{"formula": "Li3UO4", "sg": "I4/mmm", "xc": "PBEsol", "conventional cell volume (Z = 2) [Å³]": 165.3, "volume per atom [Å³]": 10.33}
{"formula": "In2NP", "sg": "P3m1", "xc": "PBEsol", "conventional cell volume (Z = 1) [Å³]": 80.19}
{"formula": "SnGe", "sg": "R-3m", "xc": "GFN1-xTB (tight binding)", "conventional cell volume (hexagonal axes, 12 atoms) [Å³]": 343.8, "volume per atom [Å³]": 28.65}
{"formula": "Mn₂Rh₄AlSi", "sg": "R3̄m", "xc": "r2SCAN", "conventional cell volume (hexagonal axes, 24 atoms) [Å³]": 319.7}
{"formula": "La₂YScO₆", "sg": "P6̄m2", "xc": "PBEsol", "conventional cell volume (Z = 1) [Å³]": 192.7}
{"formula": "CsRbNa₂H₄", "sg": "Cmc2₁", "xc": "r2SCAN", "conventional cell volume [Å³]": 758.7, "number of formula units Z": 4}
{"formula": "LaTa₂Si₂", "sg": "I4/mmm", "xc": "rMS-RPBEl", "conventional cell volume (10 atoms) [Å³]": 198.0}
{"formula": "Fe₂Co₃Pd₃", "sg": "P4mm", "xc": "PBEsol", "conventional cell volume (8 atoms) [Å³]": 98.66}
{"formula": "MoGeSi", "sg": "P4/mmm", "xc": "SevenNet-l3i5 (machine-learned potential)", "conventional cell volume (Z = 2) [Å³]": 87.66}
{"formula": "MnCuPt₈", "sg": "P4/m", "xc": "r2SCAN", "remark": "not the ground state", "conventional cell volume (Z = 1) [Å³]": 148.9}
{"formula": "GeTeSe4", "sg": "P21/m", "xc": "r2SCAN+rVV10", "conventional cell volume [Å³]": 334.6, "number of atoms in the cell": 12}
{"formula": "Y₃Ga₂Al₂N₇", "sg": "R3m", "xc": "PET-OMat-S (machine-learned potential)", "conventional cell volume (hexagonal axes, 42 atoms) [Å³]": 483.1}
{"formula": "K2NiF4-type Ba₂ZrO₄", "xc": "r2SCAN", "conventional cell volume [Å³]": 237.3, "number of formula units Z": 2}
{"formula": "Mg5Pd3Zn", "sg": "P63/mcm", "xc": "r2SCAN", "conventional cell volume (Z = 2) [Å³]": 302.2}
{"formula": "stage-1 KC₈", "xc": "RPBE", "conventional cell volume (72 atoms) [Å³]": 958.4}
{"formula": "Lu₂RuAl", "sg": "Amm2", "xc": "r2SCAN", "conventional cell volume [Å³]": 167.8, "number of atoms in the cell": 8, "volume per atom [Å³]": 20.98}
{"formula": "CaTe₂O₅", "sg": "P2₁/c", "xc": "PBE", "conventional cell volume [Å³]": 581.1, "number of formula units Z": 4}
{"formula": "In₃Al₃P₂Sb₄", "sg": "P3m1", "xc": "r2SCAN", "conventional cell volume [Å³]": 348.5, "number of atoms in the cell": 12}
{"formula": "In₄P₃Sb", "sg": "Pmm2", "xc": "HSE06", "conventional cell volume [Å³]": 222.2, "number of formula units Z": 1, "volume per atom [Å³]": 27.78}
{"formula": "SrNiPdSi", "sg": "P3̄m1", "xc": "WC", "conventional cell volume [Å³]": 154.7, "number of atoms in the cell": 8}
{"formula": "CdSe", "sg": "P3₁21", "xc": "LDA", "conventional cell volume (6 atoms) [Å³]": 140.5}
{"formula": "Ru₆Si", "sg": "Cmcm", "xc": "r2SCAN", "conventional cell volume [Å³]": 1848, "number of atoms in the cell": 140}
{"formula": "Sr₂Pd₃Bi₃", "sg": "Immm", "xc": "r2SCAN+rVV10", "conventional cell volume [Å³]": 852.2, "number of formula units Z": 4}
{"formula": "Ta2O5", "sg": "I41/amd", "xc": "r2SCAN", "conventional cell volume (Z = 4) [Å³]": 386.4}